Compound & Symmetry & System & Method & Remark & Result \\
\hline
CaLaAlO$_{4}$ & I4mm & - & r2SCAN & - & occupation n_2p per O atom 5.1; O 2p-band center vs. VBM (occupied states) -1.99 eV \\
kesterite-type Ag₂ZnGeS₄ & - & - & AMSET without the carriers' screening of phonons (r²SCAN's bands fitted to HSE06's, with spin-orbit coupling) & - & AMSET-calculated electron mobility μ$_{e}$ at 300 K 261 cm2/V·s; (S²σ)_max (n-type, T = 300 K, AMSET) 3.1 μW/(cm K²); Seebeck coefficient calculated with AMSET at 300 K and an electron concentration of 10¹⁹ cm⁻³ -122 μV/K; maximum n-type thermoelectric figure of merit at 300 K for an assumed κ$_{L}$ 0.09; μ$_{e}$ (AMSET, 300 K, second-best axis) 249 cm2/V·s; intrinsic electron–polar-phonon scattering rate at 300 K 25.8 per ps \\
C$_{6}$H$_{10}$O$_{3}$ & P$\bar{1}$ & - & r²SCAN+rVV10 & - & average Bader volume of C 8.6 Å3; average Bader volume of H 5.0 Å3; average Bader volume of O 16.9 Å3 \\
CoCrN2 & I-42d & - & r2SCAN & - & density of states at the Fermi level 0.079 per eV per atom \\
CaV$_{2}$Al$_{4}$ & I4/mmm & - & r2SCAN & metallic, and in good metals electrons carry most of the heat & Pugh's ratio B/G 1.23; longitudinal sound velocity 7.41 km/s; shear-wave speed c$_{s}$ 4.63 km/s; mean sound speed 5.10 km/s; Debye temperature θ$_{D}$ 584 K; glass limit of κ$_{lat}$ 1.4 W/m·K \\
ordered HfSe$_{1.5}$S$_{1.5}$ & Pm & - & r²SCAN+rVV10 and r²SCAN & - & most intense Raman peak 410 cm⁻¹; % of total integrated Raman intensity in the dominant peak 44; Raman scattering efficiency of the most intense mode 9300 ×10⁻⁹ per cm per sr; combined scattering efficiency of all Raman-active modes 21000 ×10⁻⁹ per cm per sr; average ion-clamped dielectric constant 7.69 \\
Ca$_{6}$Cd$_{2}$N & Fm$\bar{3}$m & - & AM05 & doubtful & mean density of states in a window of roughly ±0.2 eV centred on E$_{F}$ 0.818 states/eV per atom \\
Co$_{3}$Ga$_{2}$Ge & Cmmm & under +2.4% shear between [100] and [001] & PBEsol & - & minimum optical phonon frequency ω$_{min}$ at the Γ point (imaginary modes negative) 97.31 cm⁻¹ \\
ZnWO4 & P2/c & W and Zn on each other's sites, charge: 0 & r2SCAN & - & defect formation energy E$_{form}$ of a closely spaced antisite pair 3.69 eV \\
CoS2O6F2 & P-3 & - & r²SCAN+U+rVV10 and HSE06 & - & wavenumber of the most intense infrared band 1237 cm⁻¹; integrated intensity of the strongest infrared absorption band 3445 km/mol; total integrated IR intensity 5441 km/mol; highest polar LO phonon frequency 1339 cm⁻¹ \\
cubic indium monophosphide & F$\bar{4}$3m & pair made of a H interstitial and an O-on-P substitution (H$_{i}$–O$_{P}$) & HSE06 & - & pairing energy (Fermi energy at the valence band edge, positive = bound) 0.79 eV; pairing energy (Fermi energy at mid-gap, positive = bound) 0.79 eV \\
SnS$_{0.75}$Te$_{0.25}$ & Pnma & disordered solid solution & HSE06 & - & calculated energy gap including spin-orbit interaction 1.17 eV; calculated minimum direct energy gap 1.40 eV \\
Pt$_{2}$TiO$_{4}$ (102) & I4$_{1}$/amd & - & r²SCAN+U & - & surface energy per unit area 0.98 J/m^2 \\
TaCoRuSn & F$\bar{4}$3m & - & r2SCAN & - & ΔE$_{hull}$ 22 meV atom⁻¹; atomisation energy per atom 5.83 eV per atom; crystallographic density D$_{x}$ 12.36 g cm⁻³; formation enthalpy with spin-orbit coupling -0.266 eV per atom \\
ilmenite-type magnesium metagermanate & R$\bar{3}$ & - & r2SCAN & - & highest principal lattice thermal conductivity (LTC) at 300 K from an r2SCAN phonon BTE calculation 18.23 W/m·K \\
I4/mmm Sr2ZnN2(110) on P63mc BeO(10-10) & - & - & r²SCAN+rVV10 & - & work of separation per unit area 0.87 J/m^2; shortest interatomic distance across the interface 1.75 Å; interfacial dipole -1.14 eV \\
K2Mg2Be3F12 & P213 & - & r2SCAN & has imaginary modes; without LO-TO splitting & highest Γ-point phonon frequency 928 cm⁻¹ \\
BaPt$_{2}$S$_{4}$ & P2$_{1}$/m & calculated at 300 K & r2SCAN & - & third-order force as a percentage of the second-order force for classical thermal displacements 16; 4ph percentage of the scattering rate of heat-carrying modes 10; percentage of lattice thermal conductivity from wave-like tunnelling 4 \\
CrSi2-type HfSn$_{2}$ (10$\bar{1}$0) & - & - & r2SCAN & - & surface energy per unit area 1.20 J/m^2 \\
tetragonal SrHfO3 & I4/mcm & +1.5% biaxial strain in the (110) plane & optB88-vdW & - & V/N 14.0 Å3/atom \\
Ti$_{5}$Ge$_{3}$/Si(111) interface & - & - & r2SCAN & - & energy per unit interface area 0.68 J/m^2 \\
Y$_{5}$ScN$_{6}$ & C2/m & N interstitial (N$_{i}$), in the growth regime where the defect forms most readily & r²SCAN with HSE06 band edges & further charges may be stable & defect formation energy at the valence band maximum (q = +2) 2.19 eV; defect formation energy at the valence band maximum (q = +1) 2.37 eV; defect formation energy at the valence band maximum (q = -1) 3.54 eV \\
Ni5SiO8 & C2/m & - & r²SCAN+U & - & calculated minimum direct energy gap 0.62 eV \\
InAl$_{2}$Cl$_{8}$ & C2/m & - & r²SCAN+rVV10 & - & spacing between the uppermost valence band and the next one of like spin 2.16 eV \\